* CdSnBi2 (Fm-3m): r2SCAN+rVV10 normalized first moment of the occupied Bi 6s projected density of states about E_F -10.94 eV, electron occupation of the 6p subshell per bismuth atom 3.3, normalized first moment of the occupied Bi 6p projected density of states about E_F -2.80 eV
* monoclinic La6As2TeS3 (C2/m): r2SCAN+rVV10 normalized first moment of the occupied As 4p projected density of states about E_F -2.58 eV, electron occupation of the 5s subshell per tellurium atom 1.5, normalized first moment of the occupied Te 5s projected density of states about E_F -12.09 eV, electron occupation of the 5p subshell per tellurium atom 4.3, normalized first moment of the occupied Te 5p projected density of states about E_F -3.83 eV, electron occupation of the 3p subshell per sulfur atom 4.5
* monoclinic GaCu2Te3 (Cc): r2SCAN+rVV10 normalized first moment of the occupied Te 5s projected density of states about E_F -11.49 eV, electron occupation of the 5p subshell per tellurium atom 4.5, normalized first moment of the occupied Te 5p projected density of states about E_F -3.01 eV
* Ag2InSe3 (Fdd2): r2SCAN+rVV10 normalized first moment of the occupied Se 4p projected density of states about E_F -2.67 eV
* Yb4As3 (I-43d): r2SCAN meta-GGA normalized first moment of the occupied As 4p projected density of states about E_F -2.62 eV
* Cu2Si2As3P (C2): r2SCAN meta-GGA normalized first moment of the occupied As 4p projected density of states about E_F -3.31 eV, electron occupation of the 3p subshell per phosphorus atom 3.8, normalized first moment of the occupied P 3p projected density of states about E_F -3.65 eV
* La6Sb2AsTe3 (C2/m): r2SCAN+rVV10 normalized first moment of the occupied Sb 5p projected density of states about E_F -2.41 eV, electron occupation of the 4s subshell per arsenic atom 1.5, normalized first moment of the occupied As 4s projected density of states about E_F -10.62 eV, electron occupation of the 4p subshell per arsenic atom 3.8, normalized first moment of the occupied As 4p projected density of states about E_F -2.65 eV, electron occupation of the 5s subshell per tellurium atom 1.6
* orthorhombic Np3S6H (Cmc21): r2SCAN meta-GGA normalized first moment of the occupied S 3p projected density of states about E_F -2.89 eV
* monoclinic Y4CTe2S (P2/m): r2SCAN meta-GGA normalized first moment of the occupied Te 5p projected density of states about E_F -3.63 eV, electron occupation of the 3p subshell per sulfur atom 4.6, normalized first moment of the occupied S 3p projected density of states about E_F -5.27 eV
* rhombohedral ScYPTe (R3m): r2SCAN meta-GGA normalized first moment of the occupied Te 5s projected density of states about E_F -11.90 eV, electron occupation of the 5p subshell per tellurium atom 4.6, normalized first moment of the occupied Te 5p projected density of states about E_F -3.49 eV
* LaFe2C2 (Fddd): r2SCAN meta-GGA normalized first moment of the occupied C 2p projected density of states about E_F -4.36 eV
* hexagonal TiHfCSe (P63mc): r2SCAN meta-GGA normalized first moment of the occupied Se 4p projected density of states about E_F -4.81 eV